Simulation summary

G₀W₀@r2SCAN run on W3Ta (Immm, #71) finished: G0W0 electron lifetime at 2 eV = 19.6 fs, inelastic mean free path (IMFP) of 2 eV electrons from G₀W₀ = 14.0 nm, inelastic mean free path (IMFP) of 5 eV electrons from G₀W₀ = 1.4 nm, hot-hole lifetime at 2 eV (G0W0) = 11.5 fs, hole IMFP at 2 eV (G0W0) = 5.0 nm